First-principles data

When Al2GaP2As (I4mm) is calculated with MS-PBEl, the volume of the unit cell (Z = 2) is 205.4 Å³.
We ran DFT-PBEsol on cubic boron antimonide and found that its unit-cell volume is 143.3 Å³, its number of formula units Z is 4 and its volume per atom is 17.92 Å³.
When Cd2SeS (Cmmm) is calculated with DFT-PBEsol, the unit cell volume (16 atoms) is 446.0 Å³.
We ran DFT-PBE on sodium hexafluoroantimonate(V) (R-3) and found that its conventional cell volume (hexagonal axes, Z = 3) is 438.0 Å³.